DFT results

CoHf6Pt (Pm-3) | BEEF-vdW | cell volume 155.2 Å³ | number of formula units Z 1
AlBeIrTi (F-43m) | DFT (PBEsol) | volume of the unit cell 210.6 Å³ | number of atoms in the cell 16
ScN (P42/mnm) | hybrid DFT (HSE06) | cell volume 118.7 Å³ | number of formula units Z 4
GeIn7IrO8 (F-43m) | DFT (r2SCAN) | cell volume (68 atoms) 1049 Å³ | volume per atom 15.43 Å³
delafossite AgAlO2 (R-3m) | DFT (r2SCAN) | conventional cell volume (hexagonal axes, Z = 3) 131.9 Å³ | volume per atom 10.99 Å³
Cl6Cs2GeSn (P4/mmm) | DFT (LDA) | unit cell volume 294.7 Å³ | number of formula units Z 1
ordered SrScIn0.5Ga0.5 (Imma) | DFT (PBEsol) | unit cell volume 707.2 Å³ | number of atoms in the cell 24
IrRh2Sc3Sn3 (P-62m) | DFT (r2SCAN) | volume of the unit cell (Z = 1) 170.1 Å³
Ca2Pd3 (Cmce) | DFT (r2SCAN) | unit cell volume 422.2 Å³ | number of formula units Z 4
GaPt (P4/mmm) | DFT (PBE) | volume of the unit cell (Z = 1) 30.83 Å³
MgO2Zn (Amm2) | DFT (PBEsol) | unit cell volume 229.2 Å³ | number of formula units Z 6
CeMgSn (Pnma) | DFT (PBEsol) | unit cell volume 313.0 Å³ | number of formula units Z 4